Task: estimate the r²SCAN result for calcium metagermanate (CaGeO3) (C2/c, No. 15).
Answer: electron effective mass at 4° from c* 0.44 m_0, electron mass 4° off the a-axis 0.47 m_0 and electron effective mass along [010] 0.48 m_0

Q: What does r2SCAN with spin–orbit coupling give for electron carriers in Ag2CdGeS4 (Pna2_1, No. 33)?
A: The S at carrier concentration 1e+18 cm⁻³ and T = 300 K is -271 μV K⁻¹, the S at carrier concentration 1e+19 cm⁻³ and T = 300 K is -106 μV K⁻¹ and the S at carrier concentration 1e+20 cm⁻³ and T = 300 K is -30 μV K⁻¹.

Q: What does r2SCAN with spin–orbit coupling give for electron carriers in magnesium mercury sulfide Mg3HgS4 (Pmn2_1, No. 31)?
A: The S at carrier concentration 1e+18 cm⁻³ and T = 900 K is -489 μV K⁻¹, the S at carrier concentration 1e+19 cm⁻³ and T = 900 K is -294 μV K⁻¹ and the S at carrier concentration 1e+20 cm⁻³ and T = 900 K is -125 μV K⁻¹.

Task: estimate the PET-OMat-S (machine-learned potential) result for ScPdCoIn intermetallic (F-43m, No. 216).
Answer: lowest Γ-point phonon frequency excluding acoustic modes (imaginary reported as negative) 130.5 cm-1

Task: estimate the r2SCAN+rVV10 result for the potassium copper telluride K2CuTe2 (C2/m, No. 12).
Answer: volume 32.9 Å³/atom

Task: estimate the HSE result for CeCoSiH (P4/nmm, No. 129).
Answer: computed band gap Eg 0.00 eV

Task: estimate the r2SCAN+rVV10 result for cesium hexabromobismuthate(III) (Cs3BiBr6) (P4_2/m, No. 84).
Answer: bismuth electric field gradient (Vzz) -5.09 ×10²¹ V/m², asymmetry parameter of the electric field gradient at Bi 0.14, Bi quadrupolar coupling constant CQ (absolute value) 52.0 MHz and Bi NQR frequency ν_NQR (highest line) 8.65 MHz

Q: What does r2SCAN+D3(BJ) give for the (101) surface of V2RhPd2 intermetallic (I4/mmm, No. 139) (8.0 Å film) (remark: doubtful)?
A: The electron work function is 4.37 eV.

Task: estimate the r2SCAN+DMFT at 600 K with a fixed double counting result for the nickel palladium zinc selenide Ni4Pd11ZnSe2 (P4/mmm, No. 123) (double counting: fixed, bands: r2scan, kelvin: 600).
Answer: spectral weight on magnetic ions normalised to the total at the poorer edge of the DMFT energy gap, assigned 0 if there is no gap or a broad band sets it 0.00 %

Q: What does r2SCAN+rVV10 give for C24H24I2S2Si2 (P-1, No. 2)?
A: The K0 is 11 GPa.

Task: estimate the r2SCAN+SOC result for the (101) surface of thorium tetrachloride (ThCl4) (I4_1/a, No. 88) (11.5 Å film).
Answer: surface ionization energy 8.59 eV

Task: estimate the r2SCAN+rVV10 result for indium monosulfide (InS) (C2/m, No. 12).
Answer: m* of holes at 18° from the c-axis 0.27 m_0, b-axis hole mass mh,b 0.39 m_0 and hole effective mass at 18° from the a* axis 0.91 m_0

Q: What does r²SCAN give for LaNiSiN (P4/nmm, No. 129)?
A: The computed band gap Eg is 0.00 eV.

Task: estimate the BEEF-vdW result for RhIn6 intermetallic (P4/mmm, No. 123) (on the lattice of NiIn6).
Answer: D(E) averaged from about 0.2 eV below to about 0.2 eV above EF 0.517 states/eV per atom

Task: estimate the r2SCAN+rVV10 result for the 237Np Mössbauer spectrum of Tl3Np3ZrS8 (R-3m).
Answer: δ(Np) relative to NpAl2 19 mm/s

Q: What does r2SCAN with spin–orbit coupling give for electron carriers in elpasolite Cs2KScCl6?
A: The S at carrier concentration 1e+18 cm⁻³ and T = 900 K is -817 μV K⁻¹, the S at carrier concentration 1e+19 cm⁻³ and T = 900 K is -619 μV K⁻¹, the S at carrier concentration 1e+20 cm⁻³ and T = 900 K is -420 μV K⁻¹ and the S at carrier concentration 1e+21 cm⁻³ and T = 900 K is -219 μV K⁻¹.